Simulation summary

formula	symmetry	method	volume of the unit cell (hexagonal axes) [Å³]	number of atoms in the cell
Sc₂O₃ (scandium oxide)	R3̄c	MN15	349.8	30